DFT results

Within r2SCAN, Rb2NaErF6 (space group Fm-3m) is found to have an average Rb Bader charge of 0.91 e, an average Na Bader charge of 0.90 e, an average Er Bader charge of 2.31 e and an average F Bader charge of -0.84 e. Within r2SCAN, orthorhombic intermetallic W2Ru5Ir (space group Amm2) is found to have an average W Bader charge of 0.98 e, an average Ru Bader charge of -0.24 e and an average Ir Bader charge of -0.78 e. Within r2SCAN, hexagonal Zr5Sn3Si (zirconium tin silicide) (space group P63/mcm) is found to have an average Zr Bader charge of 1.19 e, an average Sn Bader charge of -1.51 e and an average Si Bader charge of -1.43 e. Am(HF)(BF4)2F (space group P21/m) was studied in r2SCAN, where its average Am Bader charge equals 2.43 e, its average B Bader charge equals 2.53 e, its average H Bader charge equals 0.77 e and its average F Bader charge equals -0.83 e. PmMnO3 (space group Pnma) was studied in r2SCAN+U, where its average Pm Bader charge equals 2.21 e, its average Mn Bader charge equals 1.79 e and its average O Bader charge equals -1.33 e. YTa4C4 (space group I4/m) was studied in r2SCAN, where its average Y Bader charge equals 1.59 e, its average Ta Bader charge equals 1.63 e and its average C Bader charge equals -2.03 e. tetragonal Cr2FeB2 (chromium iron boride) (space group P4/mbm) was studied in r2SCAN, where its average Cr Bader charge equals 0.83 e, its average Fe Bader charge equals 0.17 e and its average B Bader charge equals -0.92 e. Within r2SCAN+rVV10, orthorhombic AgPbI3 (silver lead iodide) (space group Cmc21) is found to have an average Ag Bader charge of 0.33 e, an average Pb Bader charge of 1.00 e and an average I Bader charge of -0.44 e. Cr2P5O15 (space group P2/c) was studied in r2SCAN+U, where its average Cr Bader charge equals 1.85 e, its average P Bader charge equals 3.89 e and its average O Bader charge equals -1.54 e. RhAuAl2 (space group Cm) was studied in r2SCAN, where its average Rh Bader charge equals -1.93 e, its average Au Bader charge equals -1.92 e and its average Al Bader charge equals 1.92 e. cubic CaCu6O8 (calcium copper oxide) (space group Fm-3m) was studied in r2SCAN, where its average Ca Bader charge equals 1.58 e, its average Cu Bader charge equals 1.15 e and its average O Bader charge equals -1.06 e. Within r2SCAN, Sc5Co2Ag (space group I4/mcm) is found to have an average Sc Bader charge of 1.31 e, an average Co Bader charge of -2.26 e and an average Ag Bader charge of -1.98 e. Rh2FeIn (space group P4/mmm) was studied in r2SCAN, where its average Rh Bader charge equals -0.69 e, its average Fe Bader charge equals 0.70 e and its average In Bader charge equals 0.69 e. Within r2SCAN, Sc6P2TeSe3 (space group C2/m) is found to have an average Sc Bader charge of 1.62 e, an average P Bader charge of -2.02 e, an average Te Bader charge of -1.32 e and an average Se Bader charge of -1.46 e. Within r2SCAN, orthorhombic intermetallic Sr2Au3Zn2 (space group Cmcm) is found to have an average Sr Bader charge of 1.42 e, an average Au Bader charge of -1.06 e and an average Zn Bader charge of 0.18 e. Within r2SCAN, Au5Sn7 (space group C2/m) is found to have an average Au Bader charge of -0.89 e and an average Sn Bader charge of 0.63 e. tetragonal Cu2MgGaS4 (copper magnesium gallium sulfide) (space group I-42m) was studied in r2SCAN, where its average Cu Bader charge equals 0.62 e, its average Mg Bader charge equals 1.67 e, its average Ga Bader charge equals 1.30 e and its average S Bader charge equals -1.05 e. hexagonal ordered TaSe1.5S0.5 (space group P-6m2) was studied in r2SCAN+rVV10, where its average Ta Bader charge equals 1.70 e, its average Se Bader charge equals -0.81 e and its average S Bader charge equals -0.97 e. Within r2SCAN, orthorhombic intermetallic ZrVFe (space group Amm2) is found to have an average Zr Bader charge of 1.18 e, an average V Bader charge of -0.10 e and an average Fe Bader charge of -1.08 e. monoclinic intermetallic Ho3Cu4Sn4 (space group C2/m) was studied in r2SCAN, where its average Ho Bader charge equals 1.53 e, its average Cu Bader charge equals -0.37 e and its average Sn Bader charge equals -0.78 e. tetragonal Ti2AlB2 (titanium aluminum boride) (space group P4/mbm) was studied in r2SCAN, where its average Ti Bader charge equals 1.36 e, its average Al Bader charge equals 1.31 e and its average B Bader charge equals -2.01 e. Within r2SCAN, cubic intermetallic MgHfIrZn (space group F-43m) is found to have an average Mg Bader charge of 1.60 e, an average Hf Bader charge of 1.58 e, an average Ir Bader charge of -2.57 e and an average Zn Bader charge of -0.61 e. tetragonal intermetallic La2YPt2 (space group P4/mbm) was studied in r2SCAN, where its average La Bader charge equals 1.35 e, its average Y Bader charge equals 1.03 e and its average Pt Bader charge equals -1.86 e. Within r2SCAN, orthorhombic intermetallic Cr2MnCo (space group Pmmm) is found to have an average Cr Bader charge of 0.24 e, an average Mn Bader charge of 0.18 e and an average Co Bader charge of -0.66 e. Within r2SCAN+rVV10, C12H11N2O8V (space group P21/m) is found to have an average N Bader charge of -1.39 e, an average H Bader charge of 0.31 e, an average V Bader charge of 2.22 e, an average C Bader charge of 0.52 e and an average O Bader charge of -1.14 e. FrCa2Ta3O10 (space group P4/mmm) was studied in r2SCAN, where its average Fr Bader charge equals 0.91 e, its average Ca Bader charge equals 1.65 e, its average Ta Bader charge equals 2.99 e and its average O Bader charge equals -1.32 e. Within r2SCAN, orthorhombic intermetallic FeRh2Pt (space group Pmm2) is found to have an average Fe Bader charge of 0.77 e, an average Rh Bader charge of -0.10 e and an average Pt Bader charge of -0.56 e. Within r2SCAN, hexagonal CaNiAs (calcium nickel arsenide) (space group P-6m2) is found to have an average Ca Bader charge of 1.43 e, an average Ni Bader charge of -0.37 e and an average As Bader charge of -1.06 e. cubic intermetallic ScPtZnIn (space group F-43m) was studied in r2SCAN, where its average Sc Bader charge equals 1.56 e, its average Pt Bader charge equals -1.69 e, its average Zn Bader charge equals -0.18 e and its average In Bader charge equals 0.31 e. orthorhombic Cu2AuSi (copper gold silicide) (space group Pmm2) was studied in r2SCAN, where its average Cu Bader charge equals 0.16 e, its average Au Bader charge equals -0.57 e and its average Si Bader charge equals 0.25 e. Within r2SCAN+rVV10, rhombohedral K4Ce3PuS8 (potassium cerium plutonium sulfide) (space group R-3m) is found to have an average K Bader charge of 0.81 e, an average Ce Bader charge of 1.88 e, an average Pu Bader charge of 1.84 e and an average S Bader charge of -1.34 e. tetragonal CeGdO2Te (space group I4mm) was studied in r2SCAN, where its average Ce Bader charge equals 1.98 e, its average Gd Bader charge equals 2.04 e, its average O Bader charge equals -1.35 e and its average Te Bader charge equals -1.31 e.